* L21 ScCu₂Ga: r²SCAN electron–phonon mass-enhancement parameter λ 0.36, Σλ_ν/λ for the three lowest phonon branches (ν = 1–3) 57 %, critical temperature for superconductivity 0.00 K, anisotropic superconducting transition temperature 0.00 K, electronic specific heat coefficient γ including electron-phonon enhancement 4.2 mJ/(K² mol of formula units), total density of states at E_F (spin up + spin down) 0.33 per eV per atom
* Cu2MgSiSeS3 [Cm], Si vacancy: r2SCAN with HSE06 band edges (remark: further charges may be stable) (4-/3-) transition level above the valence band 2.57 eV, (4-/3-) transition level below the conduction band 0.11 eV
* KCa(CO3)2 [C2/c]: r²SCAN shortest C–O distance 1.27 Å, shortest Ca–O distance 2.34 Å, shortest K–O distance 2.74 Å
* gallium nitride/In₀.₃₁₂₅Al₀.₆₂₅Ga₀.₀₆₂₅N (substrate: GaN(101̄0)): HSE06 + SOC conduction band step from GaN to In₀.₃₁₂₅Al₀.₆₂₅Ga₀.₀₆₂₅N -0.240 eV, calculated E_g(GaN) 3.22 eV
* Na₃ErTm₂S₆ [C2/m]: r2SCAN shifted to the HSE06 gap (remark: 4f levels left out) photon energy at which the direct absorption coefficient reaches 1 μm⁻¹ 4.17 eV, calculated absorption onset relative to the band gap 0.90 eV, photon energy at which the direct absorption coefficient reaches 10 μm⁻¹ 4.23 eV, absorption coefficient at 589 nm from direct transitions 0.00 per μm, ideal PCE at 0.5 μm absorber thickness (direct transitions only) 0.0 %
* CaLaAu₂ [Amm2]: r²SCAN mean atomic volume 26 Å³/atom
* Ba₄EuPd₃O₁₂ [C2/m]: r²SCAN avg. Bader charge (Ba) 1.62 e, avg. Bader charge (Eu) 2.08 e, avg. Bader charge (Pd) 1.46 e, avg. Bader charge (O) -1.08 e
* CaCu2Zn3 [P6/mmm]: r²SCAN CIELAB lightness L* 89, color coordinate a* -5, colour coordinate b* 22, chroma (C*_ab) 23
* beta-LiAsSe₂, antisite lithium on the arsenic sublattice, in the growth that favours it most: r2SCAN with HSE06 band edges (remark: further charges may be stable) formation energy in the +2 charge state with the Fermi level at the valence band maximum 0.35 eV, formation energy in the 0 charge state with the Fermi level at the valence band maximum 0.90 eV, formation energy in the -2 charge state with the Fermi level at the valence band maximum 2.64 eV
* HfAuZn [P6₃/mmc]: r²SCAN Hf 5d contribution to N(E_F) in states per eV per Hf atom 0.83, Au 5d contribution to N(E_F) in states per eV per Au atom 0.090, Zn 3d contribution to N(E_F) in states per eV per Zn atom 0.010
* ScPdGa₄ [Cmcm]: r²SCAN optical dielectric constant (real part, 633 nm) -2.2, dielectric loss factor ε″ at 633 nm wavelength 32
* interface between AuBi and zirconia: r2SCAN with HSE06 band edges (remark: a learned potential made the glass; doubtful) Schottky barrier height for holes 3.55 eV
* NiCu3 [Cmmm]: r²SCAN B_0 181 GPa
* Y₂CuB₂ [Cmmm]: r²SCAN B_0 99 GPa
* NiAs-type IrSn: HSE06 (remark: doubtful: it includes the strain energy of another functional's geometry) formation energy from the elements -0.4 eV per atom
* CaCuP [P63/mmc]: r²SCAN Ca 3d contribution to N(E_F) in states per eV per Ca atom 0.068, Cu 3d contribution to N(E_F) in states per eV per Cu atom 0.002, P 3p contribution to N(E_F) in states per eV per P atom 0.006
* Y₂CuScTe₅ [Cmc2₁]: r2SCAN+rVV10 avg. Bader charge (Y) 1.84 e, avg. Bader charge (Cu) 0.08 e, avg. Bader charge (Sc) 1.63 e, avg. Bader charge (Te) -1.08 e
* Mg2HgSe3 [Cc], (101) surface, ending in Mg2HgSe3 over Mg2HgSe3, from the bulk band edges: r2SCAN+rVV10 surface ionisation energy 6.2 eV
* SrTm₂S₄ [Pnma]: r²SCAN elastic shear modulus 38.0 GPa, modulus of elasticity in tension 96.4 GPa, lateral contraction ratio ν 0.27, density 5.53 g/cc, bulk modulus (K) 68.4 GPa, universal anisotropy 0.16 [measured: density = 5.58 g/cm³ (CaFe2O4 type, X-ray density)]
* CsAgHfTe₃ [P2₁/m], antisite hafnium on the silver sublattice, in the growth that favours it most: r2SCAN+rVV10 with HSE06 band edges ΔH_f (E_F = E_VBM + E_g/2) 1.22 eV
* AgCuCdSiTe₄ [I4̄]: r2SCAN+rVV10 average self-force constant of Ag 59 N/m, average self-force constant of Cu 71 N/m, average self-force constant of Cd 68 N/m, average self-force constant of Si 169 N/m, average self-force constant of Te 124 N/m
* Sr₃Al₂Sn₂ [Immm]: r²SCAN electric field gradient V_zz at Al -1.54 ×10²¹ V/m², EFG asymmetry parameter η at the Al site 0.12, absolute value of eQV_zz/h at the aluminum nucleus 5.44 MHz, highest zero-field quadrupole resonance frequency of the Al nuclei 1.63 MHz, electric field gradient V_zz at Sn -4.99 ×10²¹ V/m², EFG asymmetry parameter η at the Sn site 0.47
* Cs4H4Se3S [Cm]: r²SCAN density 3.319 g/cc, average nearest-neighbor distance 2.063 Å, a 9.857 Å, cell length b 11.21 Å, length of lattice vector c 8.008 Å, cell angle beta (conventional cell) 114.5 °
* LaYIr₄Si₄ [P4/mmm]: r²SCAN ρ × λ (worst axis) 23.0 ×10⁻¹⁶ Ω m²
* Cu2As2O7 [C2/m]: r2SCAN+U shortest As–O distance 1.70 Å, shortest Cu–O distance 1.96 Å
* Mg₄AuAg₂ [R3̄m]: TASK calculated bandgap energy 0.0 eV
* Ta₄SiC₂ [Cmcm], (001) surface plane, Ta-terminated, with C beneath: r²SCAN WF 3.7 eV
* SrCaAu₂P₂ [P3̄m1]: r²SCAN optical dielectric constant (real part, 633 nm) 17, dielectric loss factor ε″ at 633 nm wavelength 12
* La₆Ag₂In [Immm]: r²SCAN number of electrons in occupied 5d states per La atom 2.2, occupied La 5d band centre relative to E_F -1.16 eV, number of electrons in occupied 4f states per La atom 0.1, occupied La 4f band centre relative to E_F -0.93 eV, number of electrons in occupied 4d states per Ag atom 9.7, occupied Ag 4d band centre relative to E_F -5.26 eV
* YIrPtSi₂ [P4/nmm]: r²SCAN bare Drude plasma energy 4.16 eV, minimum principal-axis bare plasma energy ħω_p,min 2.43 eV, lowest plasmon energy ħω_pl 19.13 eV, solar absorptance α_s (opaque) 48 %, fraction of daylight transmitted by a 10-nm-thick film 30 %, spectral extent of optical hyperbolicity 0.00 eV
* non-crystalline La–Hf–O (18.2 at.% La, 18.2 at.% Hf and 63.6 at.% O), substitutional germanium impurity at the hafnium site, mean over sites: HSE06 (remark: this method failed its lab check; a learned potential made the glass) defect U_eff, charge state -1 -1.49 eV
* HfSe₂ [R3̄m], (0001) surface plane, Se-terminated, with Hf beneath: r2SCAN+rVV10 calculated surface band gap 0.68 eV